DFT results

[r²SCAN] CaRh3Ge6 [Cmcm, orthorhombic]: Rh–Ge nearest-neighbor distance = 2.32 angstrom, Ca–Ge nearest-neighbor distance = 3.08 angstrom
[r²SCAN] AcAgS2 [P21/c, monoclinic]: Ag–S nearest-neighbor distance = 2.46 angstrom, Ac–S nearest-neighbor distance = 3.01 angstrom
[r²SCAN] CaMgAl4 [F-43m, cubic]: distance between nearest aluminum atoms = 2.76 angstrom, Ca–Al nearest-neighbor distance = 3.24 angstrom, Mg–Al nearest-neighbor distance = 3.24 angstrom
[r²SCAN] Ac5As2O10Cl [C2/m]: As–O nearest-neighbor distance = 1.77 angstrom, Ac–O nearest-neighbor distance = 2.41 angstrom, O–Cl nearest-neighbor distance = 3.44 angstrom
[r²SCAN+rVV10] orthorhombic CuGeO3 [Pmma, orthorhombic]: Ge–O nearest-neighbor distance = 1.75 angstrom, Cu–O nearest-neighbor distance = 1.93 angstrom
[r²SCAN+U] Fe2V3O8 [Cmc21, orthorhombic]: V–O nearest-neighbor distance = 1.78 angstrom, Fe–O nearest-neighbor distance = 1.90 angstrom
[r²SCAN+rVV10] Rb3K2TlBr6 [C2/m]: K–Br nearest-neighbor distance = 3.28 angstrom, Tl–Br nearest-neighbor distance = 3.32 angstrom, Rb–Br nearest-neighbor distance = 3.38 angstrom
[r²SCAN] Fe2CoZn [P4/mmm, tetragonal]: Fe–Co nearest-neighbor distance = 2.55 angstrom, Fe–Zn nearest-neighbor distance = 2.55 angstrom